First-principles data

Compound	Space group	Method	Result	lab value
Ti4Ir2In5	P2/m, #10	r²SCAN	G 63.4 GPa; Young's modulus of elasticity 160 GPa; Poisson coefficient 0.27; theoretical density 9.21 g/cm3; inverse volume compressibility 113 GPa; universal anisotropy index A^U 0.35	-
BaZr(BO3)2	R-3, #148	r²SCAN	G 41 GPa; Young's modulus of elasticity 108 GPa	-
V5MoGe2	P-4m2, #115	r²SCAN	G 94.3 GPa; Young's modulus of elasticity 246 GPa; Poisson coefficient 0.30; theoretical density 7.59 g/cm3; inverse volume compressibility 208 GPa; universal anisotropy index A^U 0.16	-
YbHg	Pm-3m, #221	r²SCAN	G 26.6 GPa; Young's modulus of elasticity 68.5 GPa; Poisson coefficient 0.29; theoretical density 12.2 g/cm3; inverse volume compressibility 53.5 GPa; universal anisotropy index A^U 0.65	-
Sc3Rh2Al	P4/mmm	r²SCAN	G 48.7 GPa; Young's modulus of elasticity 128 GPa; Poisson coefficient 0.32; theoretical density 5.82 g/cm3; inverse volume compressibility 116 GPa; universal anisotropy index A^U 0.71	-
Mg2ZrSn	P4/mmm, #123	r²SCAN	G 52.9 GPa; Young's modulus of elasticity 128 GPa; Poisson coefficient 0.21; theoretical density 5.06 g/cm3; inverse volume compressibility 73.2 GPa; universal anisotropy index A^U 0.17	-
CdAs2	Pna21	r2SCAN+rVV10	G 22.0 GPa; Young's modulus of elasticity 57.8 GPa; Poisson coefficient 0.32; theoretical density 5.37 g/cm3; inverse volume compressibility 52.5 GPa; universal anisotropy index A^U 0.25	CdAs2 (tetragonal, I4122): density 5.88 g/cm³
YRuSi2	P21/m	r²SCAN	G 65.1 GPa; Young's modulus of elasticity 169 GPa; Poisson coefficient 0.30; theoretical density 5.79 g/cm3; inverse volume compressibility 139 GPa; universal anisotropy index A^U 0.78	-
WCrRh6	P4/mmm, #123	r²SCAN	G 164 GPa; Young's modulus of elasticity 409 GPa; Poisson coefficient 0.25; theoretical density 12.8 g/cm3; inverse volume compressibility 269 GPa; universal anisotropy index A^U 0.34	-
BaCd	Pm-3m	r²SCAN	G 13.5 GPa; Young's modulus of elasticity 33.6 GPa; Poisson coefficient 0.25; theoretical density 5.45 g/cm3; inverse volume compressibility 22.1 GPa; universal anisotropy index A^U 0.44	-
Na3WN3	Cc, #9	r²SCAN	G 30.9 GPa; Young's modulus of elasticity 78.7 GPa; Poisson coefficient 0.27; theoretical density 4.60 g/cm3; inverse volume compressibility 57.6 GPa; universal anisotropy index A^U 0.54	-
InSbS3	P21/m	r2SCAN+rVV10	G 20 GPa; Young's modulus of elasticity 51 GPa	-